[r2SCAN+rVV10] Cu₂CdSiTe₂Se₂ (space group Fmm2), (113) surface plane: specific surface energy = 0.52 J m-2
[r2SCAN + spin-orbit coupling] LiYb₂Cl₅ (space group C2/c): r2SCAN+SOC band gap = 1.03 eV
[DFT-r2SCAN] Rb₂AuCuSe₂ (space group C2/m) (remark: without LO-TO splitting): highest optical phonon frequency at Γ = 309 cm-1
[DFT-r2SCAN] BaCoOS (space group Cmcm), Ba 3d XPS peak, reference: barium, in space group 229: binding energy EB (E_VBM = 0) = 779.70 eV, core-level binding energy shift = -0.80 eV, ΔBE (initial-state contribution) = -2.22 eV, final-state contribution to the core-level shift = 1.42 eV
[r2SCAN+rVV10] C12H19BiN2O4S (space group Pc): per-atom electron population of the occupied S(3p) states = 1.2, VBM-referenced center of mass of the occupied S 3p partial DOS = -6.02 eV
[r2SCAN+U] Ce₄O₃Cl₄ (space group Pmm2): enthalpy of formation = -3.21 eV atom⁻¹
[r2SCAN+U+rVV10] RbWBr6 (space group C2/c): effective mass of electrons = 2.80 m₀
[r2SCAN shifted to the HSE06 gap + spin-orbit coupling] C8H22I6N2Pb (space group P21/c): refractive index at 589 nm for light polarized along b = 2.15, refractive index (589 nm, 30° from c) = 2.18, refractive index at 589 nm for light polarized at 32° to a = 2.24
[DFT-r2SCAN] NbVO₅ (space group Ama2), +3.6% (001) biaxial strain: lowest optical-branch frequency at the BZ center (negative for an imaginary mode) = 42.76 cm-1, relative permittivity εr (electronic contribution, averaged over directions) = 3.450, isotropically averaged refractive index n(λ → ∞) = 1.857
[DFT-r2SCAN] Tm₂MgGe₂ (space group P4/mbm): closest Ge–Ge contact distance = 2.51 angstrom, dNN(Mg–Ge) = 2.83 angstrom, dNN(Tm–Ge) = 2.90 angstrom
[PET-MAD-S 1.6 (machine-learned potential)] CuIF6 (space group P3m1): average volume per atom = 17.9 Å³/atom
[DFT-HSE06] CsZnInSe₃ (space group Cmcm): calculated band-gap energy = 1.90 eV
[DFT-r2SCAN] Co5Ni (space group Cm): per-atom electron population of the occupied Co(3d) states = 7.8, occupied Co 3d band center relative to the Fermi level = -2.80 eV, per-atom electron population of the occupied Ni(3d) states = 8.8, occupied Ni 3d band center relative to the Fermi level = -2.54 eV
[r2SCAN+rVV10] amorphous Hf₀.₆₃Ti₀.₁₉Al₀.₁₈Ox (remark: a learned potential made the glass; this method failed its lab check; its conductivities tend to be low): kAF (T = 600 K) = 1.06 W/m-K
[r2SCAN+rVV10] Rb₂TcI₄Br₂ (space group C2/m): dE_g/dP = -83.3 meV/GPa, calculated hydrostatic deformation potential of the gap (dE_g/dlnV) = 1.26 eV, calculated derivative of the smallest direct gap with respect to ln V = 1.26 eV, relative change in magnetic moment per unit volumetric strain, (dM/M)/(dV/V) = 0.14, incompressibility K = 15.2 GPa
[DFT-r2SCAN] V₂MoPt (space group P4/mmm): maximum ρλ over the transport axes = 11.1 ×10⁻¹⁶ Ω m², degree of spin polarization of the current = -2 %